First-principles data

1. Rb6SbTe5O11F7 (P-1): derived from HSE06, and from the study of self-trapping (r2SCAN+rVV10, with the carrier's self-interaction removed), with any spin-orbit correction calculated band gap, with any spin-orbit shift, less the depth of the self-trapped hole's level 1.90 eV
2. Rb8Al8O17 (P1, triclinic): derived from HSE06, and from the study of self-trapping (r2SCAN, with the carrier's self-interaction removed), with any spin-orbit correction calculated band gap, with any spin-orbit shift, less the depth of the self-trapped hole's level 2.70 eV